Calculations on electrons as charge carriers in Ag₂F₈Sr (I422, no. 97) with HSE06 + SOC yield a Seebeck coefficient at 300 K (doping 1e+18 per cm³) of -719 μV/K, a Seebeck coefficient at 300 K (doping 1e+19 per cm³) of -520 μV/K, a Seebeck coefficient at 300 K (doping 1e+20 per cm³) of -323 μV/K and a Seebeck coefficient at 300 K (doping 1e+21 per cm³) of -134 μV/K.

With r²SCAN + SOC, we obtain for electrons as charge carriers in vacancy-ordered double perovskite cesium hexachlorotellurate(IV) (Fm3̄m, no. 225) a Seebeck coefficient at 300 K (doping 1e+18 per cm³) of -592 μV/K, a Seebeck coefficient at 300 K (doping 1e+19 per cm³) of -395 μV/K, a Seebeck coefficient at 300 K (doping 1e+20 per cm³) of -208 μV/K and a Seebeck coefficient at 300 K (doping 1e+21 per cm³) of -68 μV/K.

Calculations on electrons in Cd2GeP4 (Pnma) with r²SCAN + SOC (remark: The undoped crystal's own electrons and holes change the coefficient by 10 μV/K or more up to 10¹⁸ per cm³ at 900 K, and the second set's often at heavier doping and lower temperature too. Those values hang on the gap, and on giving electrons and holes the same relaxation time. r2SCAN usually makes a gap too narrow. HSE06 gives these bands a gap of 1.26 eV) yield a Seebeck coefficient at 300 K (doping 1e+18 per cm³) of -495 μV/K, a Seebeck coefficient at 300 K (doping 1e+19 per cm³) of -303 μV/K, a Seebeck coefficient at 300 K (doping 1e+20 per cm³) of -138 μV/K and a Seebeck coefficient at 300 K (doping 1e+21 per cm³) of -24 μV/K.

Calculations on electrons as charge carriers in N₂SrZr (R3̄m, no. 166) with r²SCAN + SOC (remark: The undoped crystal's own electrons and holes change the coefficient by 10 μV/K or more up to 10¹⁸ per cm³ at 600 K and up to 10¹⁹ at 900 K, and the second set's often at heavier doping and lower temperature too. Those values hang on the gap, and on giving electrons and holes the same relaxation time. r2SCAN usually makes a gap too narrow. HSE06 gives these bands a gap of 1.15 eV) yield a Seebeck coefficient at 300 K (doping 1e+18 per cm³) of -461 μV/K, a Seebeck coefficient at 300 K (doping 1e+19 per cm³) of -267 μV/K, a Seebeck coefficient at 300 K (doping 1e+20 per cm³) of -102 μV/K and a Seebeck coefficient at 300 K (doping 1e+21 per cm³) of -26 μV/K.

Calculations on electrons as charge carriers in O₆ScY₃ (R3̄, no. 148) with r²SCAN + SOC yield a Seebeck coefficient at 300 K (doping 1e+18 per cm³) of -429 μV/K, a Seebeck coefficient at 300 K (doping 1e+19 per cm³) of -236 μV/K, a Seebeck coefficient at 300 K (doping 1e+20 per cm³) of -86 μV/K and a Seebeck coefficient at 300 K (doping 1e+21 per cm³) of -82 μV/K.

With r²SCAN + SOC, we obtain for positive charge carriers (holes) in Sb₂Sr (P2₁/m, no. 11) (remark: The undoped crystal's own electrons and holes change the coefficient by 10 μV/K or more up to 10¹⁹ per cm³ at 300 K, up to 10²⁰ at 600 K and up to 10²⁰ at 900 K, and the second set's often at heavier doping and lower temperature too. Those values, of which some even have their sign reversed, hang on the gap, and on giving electrons and holes the same relaxation time. r2SCAN usually makes a gap too narrow. HSE06 gives these bands a gap of 0.07 eV) a Seebeck coefficient at 300 K (doping 1e+18 per cm³) of 12 μV/K, a Seebeck coefficient at 300 K (doping 1e+19 per cm³) of 128 μV/K, a Seebeck coefficient at 300 K (doping 1e+20 per cm³) of 92 μV/K and a Seebeck coefficient at 300 K (doping 1e+21 per cm³) of 26 μV/K.

With HSE06 + SOC, we obtain for electrons as charge carriers in AsCdSbSn (I2₁2₁2₁, no. 24) a Seebeck coefficient at 300 K (doping 1e+18 per cm³) of -76 μV/K and a Seebeck coefficient at 300 K (doping 1e+19 per cm³) of -36 μV/K.

With r²SCAN + SOC, we obtain for electrons as charge carriers in AgFSSr (P4/nmm, no. 129) a Seebeck coefficient at 300 K (doping 1e+18 per cm³) of -373 μV/K, a Seebeck coefficient at 300 K (doping 1e+19 per cm³) of -186 μV/K and a Seebeck coefficient at 300 K (doping 1e+20 per cm³) of -57 μV/K.

Calculations on electrons in Cu2TiTe3 (C2/m) with r²SCAN + SOC (remark: The undoped crystal's own electrons and holes change the coefficient by 10 μV/K or more up to 10²⁰ per cm³ at 300 K, up to 10²⁰ at 600 K and up to 10²¹ at 900 K, and the second set's often at heavier doping and lower temperature too. Those values, of which some even have their sign reversed, hang on the overlap, and on giving electrons and holes the same relaxation time. r2SCAN can close a real gap) yield a Seebeck coefficient at 300 K (doping 1e+18 per cm³) of 20 μV/K, a Seebeck coefficient at 300 K (doping 1e+20 per cm³) of -122 μV/K and a Seebeck coefficient at 300 K (doping 1e+21 per cm³) of -22 μV/K.

Calculations on electrons in Na2La2Ti3O10 (I4/mmm) with HSE06 + SOC yield a Seebeck coefficient at 300 K (doping 1e+18 per cm³) of -466 μV/K, a Seebeck coefficient at 300 K (doping 1e+19 per cm³) of -268 μV/K and a Seebeck coefficient at 300 K (doping 1e+20 per cm³) of -80 μV/K.

With HSE06 + SOC, we obtain for positive charge carriers (holes) in Ca₆FGe₂N (Fm3̄m, no. 225) a Seebeck coefficient at 300 K (doping 1e+18 per cm³) of 359 μV/K, a Seebeck coefficient at 300 K (doping 1e+19 per cm³) of 181 μV/K, a Seebeck coefficient at 300 K (doping 1e+20 per cm³) of 77 μV/K and a Seebeck coefficient at 300 K (doping 1e+21 per cm³) of 27 μV/K.

With r²SCAN + SOC, we obtain for electrons as charge carriers in NaAsF₆ (sodium hexafluoroarsenate(V)) (Fm3̄m, no. 225) a Seebeck coefficient at 300 K (doping 1e+18 per cm³) of -476 μV/K, a Seebeck coefficient at 300 K (doping 1e+19 per cm³) of -281 μV/K, a Seebeck coefficient at 300 K (doping 1e+20 per cm³) of -112 μV/K and a Seebeck coefficient at 300 K (doping 1e+21 per cm³) of -28 μV/K.

Calculations on electrons as charge carriers in Cu₃S₂Te₂V (Cmm2, no. 35) with r²SCAN + SOC (remark: The undoped crystal's own electrons and holes change the coefficient by 10 μV/K or more up to 10¹⁸ per cm³ at 600 K and up to 10²⁰ at 900 K, and the second set's often at heavier doping and lower temperature too. Those values, of which some even have their sign reversed, hang on the gap, and on giving electrons and holes the same relaxation time. r2SCAN usually makes a gap too narrow) yield a Seebeck coefficient at 300 K (doping 1e+18 per cm³) of -628 μV/K, a Seebeck coefficient at 300 K (doping 1e+19 per cm³) of -432 μV/K, a Seebeck coefficient at 300 K (doping 1e+20 per cm³) of -251 μV/K and a Seebeck coefficient at 300 K (doping 1e+21 per cm³) of -116 μV/K.

Calculations on positive charge carriers (holes) in molybdomenite (lead(II) selenite) with HSE06 + SOC yield a Seebeck coefficient at 300 K (doping 1e+18 per cm³) of 590 μV/K, a Seebeck coefficient at 300 K (doping 1e+19 per cm³) of 392 μV/K, a Seebeck coefficient at 300 K (doping 1e+20 per cm³) of 199 μV/K and a Seebeck coefficient at 300 K (doping 1e+21 per cm³) of 55 μV/K.

Calculations on electrons as charge carriers in BaN₃W (C2/m, no. 12) with HSE06 + SOC yield a Seebeck coefficient at 300 K (doping 1e+18 per cm³) of -695 μV/K, a Seebeck coefficient at 300 K (doping 1e+19 per cm³) of -497 μV/K, a Seebeck coefficient at 300 K (doping 1e+20 per cm³) of -299 μV/K and a Seebeck coefficient at 300 K (doping 1e+21 per cm³) of -107 μV/K.

With r²SCAN + SOC, we obtain for electrons in C4H8BNaO4 (C2/c) a Seebeck coefficient at 300 K (doping 1e+18 per cm³) of -572 μV/K, a Seebeck coefficient at 300 K (doping 1e+19 per cm³) of -374 μV/K, a Seebeck coefficient at 300 K (doping 1e+20 per cm³) of -184 μV/K and a Seebeck coefficient at 300 K (doping 1e+21 per cm³) of -50 μV/K.